Computed values

formula	space group	functional	remark	result
MoO3	Cmcm	r²SCAN + spin-orbit coupling	-	undoped electrical conductivity over relaxation time at 900 K 0.00026 ×10¹⁸ per Ω m s
AuO	C2/c	HSE06 + spin-orbit coupling	-	electrical conductivity per relaxation time σ/τ of the undoped material in its most conductive direction at 300 K 3.4 ×10¹⁸ per Ω m s; electrical conductivity per relaxation time σ/τ of the undoped material in its most conductive direction at 600 K 17 ×10¹⁸ per Ω m s; electrical conductivity per relaxation time σ/τ of the undoped material in its most conductive direction at 900 K 34 ×10¹⁸ per Ω m s; second-largest principal value of intrinsic σ/τ at 300 K 1.0 ×10¹⁸ per Ω m s; second-largest principal value of intrinsic σ/τ at 600 K 4.8 ×10¹⁸ per Ω m s; second-largest principal value of intrinsic σ/τ at 900 K 9.3 ×10¹⁸ per Ω m s
Ba3SrN2F2	Cm	r²SCAN + spin-orbit coupling	The undoped crystal's own electrons and holes change the coefficient by 10 μV/K or more up to 10¹⁸ per cm³ at 900 K, and the second set's often at heavier doping and lower temperature too. Those values hang on the gap, and on giving electrons and holes the same relaxation time. r2SCAN usually makes a gap too narrow. HSE06 gives these bands a gap of 2.14 eV; The holes are so heavy that they may hop rather than move in bands, which the calculation assumes	undoped electrical conductivity over relaxation time at 900 K 0.0043 ×10¹⁸ per Ω m s
Au2Tl2P2Se6	C2/m	HSE06 + spin-orbit coupling	-	electrical conductivity per relaxation time σ/τ of the undoped material in its most conductive direction at 900 K 0.0010 ×10¹⁸ per Ω m s; second-largest principal value of intrinsic σ/τ at 900 K 0.00055 ×10¹⁸ per Ω m s; undoped σ/τ along the least conducting axis at 900 K 0.00041 ×10¹⁸ per Ω m s
ZnHg2S3	Cmc21	HSE06 + spin-orbit coupling	-	undoped electrical conductivity over relaxation time at 900 K 0.0025 ×10¹⁸ per Ω m s
Ti2Ba5N6	P-1	r²SCAN + spin-orbit coupling	-	undoped electrical conductivity over relaxation time at 900 K 0.00012 ×10¹⁸ per Ω m s
AgNa3O2	Ibam	r²SCAN + spin-orbit coupling	-	intrinsic electrical conductivity in the a direction divided by the relaxation time at 900 K 0.00042 ×10¹⁸ per Ω m s; σbb/τ at zero doping and T = 900 K 0.00033 ×10¹⁸ per Ω m s; conductivity-to-relaxation-time ratio (undoped, c direction, 900 K) 0.00069 ×10¹⁸ per Ω m s
AlCd2AgSe4	I-42m	r²SCAN + spin-orbit coupling	-	intrinsic electrical conductivity in the a direction divided by the relaxation time at 900 K 0.0033 ×10¹⁸ per Ω m s; conductivity-to-relaxation-time ratio (undoped, c direction, 900 K) 0.0033 ×10¹⁸ per Ω m s
Ag3SiP7	P21/m	r²SCAN + spin-orbit coupling	The undoped crystal's own electrons and holes change the coefficient by 10 μV/K or more up to 10¹⁸ per cm³ at 600 K and up to 10¹⁹ at 900 K, and the second set's often at heavier doping and lower temperature too. Those values hang on the gap, and on giving electrons and holes the same relaxation time. r2SCAN usually makes a gap too narrow. HSE06 gives these bands a gap of 0.96 eV	undoped electrical conductivity over relaxation time at 300 K 2.6e-05 ×10¹⁸ per Ω m s; undoped electrical conductivity over relaxation time at 600 K 0.022 ×10¹⁸ per Ω m s; undoped electrical conductivity over relaxation time at 900 K 0.27 ×10¹⁸ per Ω m s
CoSc7Br12	R-3	HSE06 + spin-orbit coupling	The electrons are so heavy that they may hop rather than move in bands, which the calculation assumes	intrinsic electrical conductivity in the a direction divided by the relaxation time at 300 K 3.3e-05 ×10¹⁸ per Ω m s; intrinsic electrical conductivity in the a direction divided by the relaxation time at 600 K 0.024 ×10¹⁸ per Ω m s; intrinsic electrical conductivity in the a direction divided by the relaxation time at 900 K 0.21 ×10¹⁸ per Ω m s; conductivity-to-relaxation-time ratio (undoped, c direction, 300 K) 3.8e-05 ×10¹⁸ per Ω m s; conductivity-to-relaxation-time ratio (undoped, c direction, 600 K) 0.027 ×10¹⁸ per Ω m s; conductivity-to-relaxation-time ratio (undoped, c direction, 900 K) 0.24 ×10¹⁸ per Ω m s
BiAsSe3	P21/m	r²SCAN + spin-orbit coupling	The undoped crystal's own electrons and holes change the coefficient by 10 μV/K or more up to 10¹⁹ per cm³ at 600 K and up to 10²⁰ at 900 K, and the second set's often at heavier doping and lower temperature too. Those values hang on the gap, and on giving electrons and holes the same relaxation time. r2SCAN usually makes a gap too narrow. HSE06 gives these bands a gap of 0.67 eV	electrical conductivity per relaxation time σ/τ of the undoped material in its most conductive direction at 300 K 0.00089 ×10¹⁸ per Ω m s; electrical conductivity per relaxation time σ/τ of the undoped material in its most conductive direction at 600 K 0.16 ×10¹⁸ per Ω m s; electrical conductivity per relaxation time σ/τ of the undoped material in its most conductive direction at 900 K 1.1 ×10¹⁸ per Ω m s; second-largest principal value of intrinsic σ/τ at 300 K 0.00028 ×10¹⁸ per Ω m s; second-largest principal value of intrinsic σ/τ at 600 K 0.062 ×10¹⁸ per Ω m s; second-largest principal value of intrinsic σ/τ at 900 K 0.54 ×10¹⁸ per Ω m s
ordered AlSb0.5P0.5	P-4m2	HSE06 + spin-orbit coupling	-	undoped electrical conductivity over relaxation time at 600 K 0.00012 ×10¹⁸ per Ω m s; undoped electrical conductivity over relaxation time at 900 K 0.0077 ×10¹⁸ per Ω m s
VCa3N3	Cmcm	r²SCAN + spin-orbit coupling	The undoped crystal's own electrons and holes change the coefficient by 10 μV/K or more up to 10¹⁹ per cm³ at 900 K, and the second set's often at heavier doping and lower temperature too. Those values hang on the gap, and on giving electrons and holes the same relaxation time. r2SCAN usually makes a gap too narrow. HSE06 gives these bands a gap of 1.89 eV	undoped electrical conductivity over relaxation time at 600 K 0.00078 ×10¹⁸ per Ω m s; undoped electrical conductivity over relaxation time at 900 K 0.036 ×10¹⁸ per Ω m s
InPt5As	P4/mmm	HSE06 + spin-orbit coupling	-	undoped electrical conductivity over relaxation time at 300 K 200 ×10¹⁸ per Ω m s; undoped electrical conductivity over relaxation time at 600 K 200 ×10¹⁸ per Ω m s; undoped electrical conductivity over relaxation time at 900 K 200 ×10¹⁸ per Ω m s
Zn2CdTe3	Cc	r²SCAN + spin-orbit coupling	-	electrical conductivity per relaxation time σ/τ of the undoped material in its most conductive direction at 900 K 0.0011 ×10¹⁸ per Ω m s; second-largest principal value of intrinsic σ/τ at 900 K 0.0011 ×10¹⁸ per Ω m s; undoped σ/τ along the least conducting axis at 900 K 0.0011 ×10¹⁸ per Ω m s
MoTe2	P-6m2	HSE06 + spin-orbit coupling	-	intrinsic electrical conductivity in the a direction divided by the relaxation time at 600 K 7.7e-05 ×10¹⁸ per Ω m s; intrinsic electrical conductivity in the a direction divided by the relaxation time at 900 K 0.0077 ×10¹⁸ per Ω m s; conductivity-to-relaxation-time ratio (undoped, c direction, 600 K) 2.3e-05 ×10¹⁸ per Ω m s; conductivity-to-relaxation-time ratio (undoped, c direction, 900 K) 0.0027 ×10¹⁸ per Ω m s
AlB2-type ZrB2	P6/mmm	HSE06 + spin-orbit coupling	-	undoped electrical conductivity over relaxation time at 300 K 470 ×10¹⁸ per Ω m s; undoped electrical conductivity over relaxation time at 600 K 470 ×10¹⁸ per Ω m s; undoped electrical conductivity over relaxation time at 900 K 470 ×10¹⁸ per Ω m s
SiP	R-3m	r²SCAN + spin-orbit coupling	The undoped crystal's own electrons and holes change the coefficient by 10 μV/K or more up to 10¹⁸ per cm³ at 600 K and up to 10¹⁹ at 900 K, and the second set's often at heavier doping and lower temperature too. Those values hang on the gap, and on giving electrons and holes the same relaxation time. r2SCAN usually makes a gap too narrow. HSE06 gives these bands a gap of 1.09 eV	intrinsic electrical conductivity in the a direction divided by the relaxation time at 600 K 0.0079 ×10¹⁸ per Ω m s; intrinsic electrical conductivity in the a direction divided by the relaxation time at 900 K 0.16 ×10¹⁸ per Ω m s; conductivity-to-relaxation-time ratio (undoped, c direction, 600 K) 0.017 ×10¹⁸ per Ω m s; conductivity-to-relaxation-time ratio (undoped, c direction, 900 K) 0.29 ×10¹⁸ per Ω m s
HfBa2Se4	I4/mmm	HSE06 + spin-orbit coupling	-	intrinsic electrical conductivity in the a direction divided by the relaxation time at 600 K 0.00034 ×10¹⁸ per Ω m s; intrinsic electrical conductivity in the a direction divided by the relaxation time at 900 K 0.023 ×10¹⁸ per Ω m s; conductivity-to-relaxation-time ratio (undoped, c direction, 600 K) 7e-05 ×10¹⁸ per Ω m s; conductivity-to-relaxation-time ratio (undoped, c direction, 900 K) 0.0037 ×10¹⁸ per Ω m s
BaCa2Te3	P-3m1	r²SCAN + spin-orbit coupling	-	intrinsic electrical conductivity in the a direction divided by the relaxation time at 900 K 0.00059 ×10¹⁸ per Ω m s; conductivity-to-relaxation-time ratio (undoped, c direction, 900 K) 0.00057 ×10¹⁸ per Ω m s
GaSr2GeN	P21/m	r²SCAN + spin-orbit coupling	The undoped crystal's own electrons and holes change the coefficient by 10 μV/K or more up to 10¹⁸ per cm³ at 300 K, up to 10¹⁹ at 600 K and up to 10²⁰ at 900 K, and the second set's often at heavier doping and lower temperature too. Those values hang on the gap, and on giving electrons and holes the same relaxation time. r2SCAN usually makes a gap too narrow. HSE06 gives these bands a gap of 0.50 eV	undoped σ/τ along the least conducting axis at 300 K 0.010 ×10¹⁸ per Ω m s; undoped σ/τ along the least conducting axis at 600 K 0.21 ×10¹⁸ per Ω m s; undoped σ/τ along the least conducting axis at 900 K 0.69 ×10¹⁸ per Ω m s
BeGeSb2	I-42d	HSE06 + spin-orbit coupling	-	undoped electrical conductivity over relaxation time at 300 K 0.0012 ×10¹⁸ per Ω m s; undoped electrical conductivity over relaxation time at 600 K 0.11 ×10¹⁸ per Ω m s; undoped electrical conductivity over relaxation time at 900 K 0.69 ×10¹⁸ per Ω m s
Mg2Ba2P3	C2/m	r²SCAN + spin-orbit coupling	The undoped crystal's own electrons and holes change the coefficient by 10 μV/K or more up to 10¹⁸ per cm³ at 600 K and up to 10¹⁹ at 900 K, and the second set's often at heavier doping and lower temperature too. Those values, of which some even have their sign reversed, hang on the gap, and on giving electrons and holes the same relaxation time. r2SCAN usually makes a gap too narrow. HSE06 gives these bands a gap of 0.94 eV	undoped electrical conductivity over relaxation time at 300 K 3.5e-05 ×10¹⁸ per Ω m s; undoped electrical conductivity over relaxation time at 600 K 0.026 ×10¹⁸ per Ω m s; undoped electrical conductivity over relaxation time at 900 K 0.27 ×10¹⁸ per Ω m s
ordered Sb2Te1.5Se1.5	Cm	HSE06 + spin-orbit coupling	-	electrical conductivity per relaxation time σ/τ of the undoped material in its most conductive direction at 300 K 0.24 ×10¹⁸ per Ω m s; electrical conductivity per relaxation time σ/τ of the undoped material in its most conductive direction at 600 K 0.86 ×10¹⁸ per Ω m s; electrical conductivity per relaxation time σ/τ of the undoped material in its most conductive direction at 900 K 2.1 ×10¹⁸ per Ω m s; second-largest principal value of intrinsic σ/τ at 300 K 0.21 ×10¹⁸ per Ω m s; second-largest principal value of intrinsic σ/τ at 600 K 0.78 ×10¹⁸ per Ω m s; second-largest principal value of intrinsic σ/τ at 900 K 2.0 ×10¹⁸ per Ω m s
SrAs3	C2/m	r²SCAN + spin-orbit coupling	The undoped crystal's own electrons and holes change the coefficient by 10 μV/K or more up to 10²⁰ per cm³ at 300 K, up to 10²⁰ at 600 K and up to 10²⁰ at 900 K, and the second set's often at heavier doping and lower temperature too. Those values, of which some even have their sign reversed, hang on the overlap, and on giving electrons and holes the same relaxation time. r2SCAN can close a real gap	electrical conductivity per relaxation time σ/τ of the undoped material in its most conductive direction at 300 K 33 ×10¹⁸ per Ω m s; electrical conductivity per relaxation time σ/τ of the undoped material in its most conductive direction at 600 K 39 ×10¹⁸ per Ω m s; electrical conductivity per relaxation time σ/τ of the undoped material in its most conductive direction at 900 K 48 ×10¹⁸ per Ω m s; second-largest principal value of intrinsic σ/τ at 300 K 14 ×10¹⁸ per Ω m s; second-largest principal value of intrinsic σ/τ at 600 K 17 ×10¹⁸ per Ω m s; second-largest principal value of intrinsic σ/τ at 900 K 21 ×10¹⁸ per Ω m s
cubic LaH3	-	HSE06 + spin-orbit coupling	-	undoped electrical conductivity over relaxation time at 300 K 0.035 ×10¹⁸ per Ω m s; undoped electrical conductivity over relaxation time at 600 K 0.73 ×10¹⁸ per Ω m s; undoped electrical conductivity over relaxation time at 900 K 2.6 ×10¹⁸ per Ω m s
BaCu3InS4	Ama2	r²SCAN + spin-orbit coupling	The undoped crystal's own electrons and holes change the coefficient by 10 μV/K or more up to 10¹⁸ per cm³ at 900 K, and the second set's often at heavier doping and lower temperature too. Those values hang on the gap, and on giving electrons and holes the same relaxation time. r2SCAN usually makes a gap too narrow. HSE06 gives these bands a gap of 2.03 eV	undoped electrical conductivity over relaxation time at 600 K 9.4e-05 ×10¹⁸ per Ω m s; undoped electrical conductivity over relaxation time at 900 K 0.0068 ×10¹⁸ per Ω m s
NiZrSi	Pnma	r²SCAN + spin-orbit coupling	The undoped crystal's own electrons and holes change the coefficient by 10 μV/K or more up to 10²¹ per cm³ at 300 K, up to 10²¹ at 600 K and up to 10²¹ at 900 K, and the second set's often at heavier doping and lower temperature too. Those values, of which some even have their sign reversed, hang on the overlap, and on giving electrons and holes the same relaxation time. HSE06 gives these bands no gap	conductivity-to-relaxation-time ratio (undoped, c direction, 300 K) 28 ×10¹⁸ per Ω m s; conductivity-to-relaxation-time ratio (undoped, c direction, 600 K) 35 ×10¹⁸ per Ω m s; conductivity-to-relaxation-time ratio (undoped, c direction, 900 K) 46 ×10¹⁸ per Ω m s
PbInRh3S2	R-3m	r²SCAN + spin-orbit coupling	The undoped crystal's own electrons and holes change the coefficient by 10 μV/K or more up to 10²¹ per cm³ at 300 K, up to 10²¹ at 600 K and up to 10²¹ at 900 K, and the second set's often at heavier doping and lower temperature too. Those values, of which some even have their sign reversed, hang on the overlap, and on giving electrons and holes the same relaxation time. r2SCAN can close a real gap. HSE06 gives these bands no gap	intrinsic electrical conductivity in the a direction divided by the relaxation time at 300 K 86 ×10¹⁸ per Ω m s; intrinsic electrical conductivity in the a direction divided by the relaxation time at 600 K 90 ×10¹⁸ per Ω m s; intrinsic electrical conductivity in the a direction divided by the relaxation time at 900 K 95 ×10¹⁸ per Ω m s; conductivity-to-relaxation-time ratio (undoped, c direction, 300 K) 37 ×10¹⁸ per Ω m s; conductivity-to-relaxation-time ratio (undoped, c direction, 600 K) 43 ×10¹⁸ per Ω m s; conductivity-to-relaxation-time ratio (undoped, c direction, 900 K) 51 ×10¹⁸ per Ω m s
SnPtSe4	P2/m	r²SCAN + spin-orbit coupling	The undoped crystal's own electrons and holes change the coefficient by 10 μV/K or more up to 10¹⁸ per cm³ at 600 K and up to 10¹⁹ at 900 K, and the second set's often at heavier doping and lower temperature too. Those values hang on the gap, and on giving electrons and holes the same relaxation time. r2SCAN usually makes a gap too narrow. HSE06 gives these bands a gap of 0.86 eV	electrical conductivity per relaxation time σ/τ of the undoped material in its most conductive direction at 300 K 0.00026 ×10¹⁸ per Ω m s; electrical conductivity per relaxation time σ/τ of the undoped material in its most conductive direction at 600 K 0.12 ×10¹⁸ per Ω m s; electrical conductivity per relaxation time σ/τ of the undoped material in its most conductive direction at 900 K 1.1 ×10¹⁸ per Ω m s; second-largest principal value of intrinsic σ/τ at 300 K 9e-05 ×10¹⁸ per Ω m s; second-largest principal value of intrinsic σ/τ at 600 K 0.043 ×10¹⁸ per Ω m s; second-largest principal value of intrinsic σ/τ at 900 K 0.41 ×10¹⁸ per Ω m s
GeS	P21/m	HSE06 + spin-orbit coupling	-	electrical conductivity per relaxation time σ/τ of the undoped material in its most conductive direction at 300 K 0.00021 ×10¹⁸ per Ω m s; electrical conductivity per relaxation time σ/τ of the undoped material in its most conductive direction at 600 K 0.054 ×10¹⁸ per Ω m s; electrical conductivity per relaxation time σ/τ of the undoped material in its most conductive direction at 900 K 0.47 ×10¹⁸ per Ω m s; second-largest principal value of intrinsic σ/τ at 300 K 0.00019 ×10¹⁸ per Ω m s; second-largest principal value of intrinsic σ/τ at 600 K 0.047 ×10¹⁸ per Ω m s; second-largest principal value of intrinsic σ/τ at 900 K 0.37 ×10¹⁸ per Ω m s
BaAu2GeTe4	I222	r²SCAN + spin-orbit coupling	The undoped crystal's own electrons and holes change the coefficient by 10 μV/K or more up to 10¹⁹ per cm³ at 300 K, up to 10²⁰ at 600 K and up to 10²⁰ at 900 K, and the second set's often at heavier doping and lower temperature too. Those values hang on the overlap, and on giving electrons and holes the same relaxation time. r2SCAN can close a real gap. HSE06 gives these bands a gap of 0.11 eV	intrinsic electrical conductivity in the a direction divided by the relaxation time at 300 K 2.5 ×10¹⁸ per Ω m s; intrinsic electrical conductivity in the a direction divided by the relaxation time at 600 K 4.1 ×10¹⁸ per Ω m s; intrinsic electrical conductivity in the a direction divided by the relaxation time at 900 K 6.0 ×10¹⁸ per Ω m s; σbb/τ at zero doping and T = 300 K 4.0 ×10¹⁸ per Ω m s; σbb/τ at zero doping and T = 600 K 6.6 ×10¹⁸ per Ω m s; σbb/τ at zero doping and T = 900 K 9.3 ×10¹⁸ per Ω m s